DFT results

MACE-MPA-0 (machine-learned potential) gives NiW₂ in Fm3̄m, cubic a unit cell volume of 189.3 Å³ and a number of atoms in the cell of 12.
r2SCAN gives Li₂SiTeSe₂ in Cmc2₁, orthorhombic a unit cell volume (24 atoms) of 607.0 Å³.
PBE gives SrPd₂Si₂ in I4/mmm, tetragonal a unit cell volume (Z = 2) of 188.2 Å³.
PBEsol gives SrRuO₃ (monostrontium ruthenate) in Pnma, orthorhombic a unit cell volume (20 atoms) of 237.2 Å³ and a volume per atom of 11.86 Å³.
r2SCAN predicts that AgMnTiSe₄ in Imma, orthorhombic has a unit cell volume (28 atoms) of 636.8 Å³.
r2SCAN+D3(BJ) predicts that Pd4ZnGaP in P4/mmm has a unit cell volume of 101.3 Å³, a number of formula units Z of 1 and a volume per atom of 14.47 Å³.
optB88-vdW predicts that rock-salt lanthanum monoarsenide in Fm3̄m, cubic has a unit cell volume of 239.3 Å³, a number of formula units Z of 4 and a volume per atom of 29.92 Å³.
r2SCAN+rVV10 predicts that Tl₂GeCl₄ in I4/mmm, tetragonal has a unit cell volume of 413.4 Å³ and a number of formula units Z of 2.
r2SCAN predicts that ordered Zr₀.₅Ti₀.₅Re in Fm3̄m, cubic has a unit cell volume of 261.6 Å³, a number of atoms in the cell of 16 and a volume per atom of 16.35 Å³.
r2SCAN gives RbTlI₂ in R3m, rhombohedral a unit cell volume (hexagonal axes, Z = 3) of 567.8 Å³ and a volume per atom of 47.32 Å³.
r2SCAN+rVV10 predicts that BaMnCuP₂ in I4̄m2, tetragonal has a unit cell volume of 199.8 Å³ and a number of formula units Z of 2.
r2SCAN gives WIn₂SbO₈ in Cmmm, orthorhombic a unit cell volume of 296.2 Å³ and a number of atoms in the cell of 24.
r2SCAN gives Ba₄BiAs₃O₁₀ in P1, triclinic a unit cell volume (Z = 1) of 319.6 Å³.
PBE predicts that CaGdAlO4 in C2/m has a unit cell volume (Z = 4) of 327.9 Å³.
PBEsol gives ordered W₀.₅Mo₀.₅N in P3̄m1, trigonal a unit cell volume of 39.56 Å³ and a number of atoms in the cell of 4.
r2SCAN gives Cs₂TiMo₃O₁₂ in P321, trigonal a unit cell volume of 385.7 Å³ and a number of formula units Z of 1.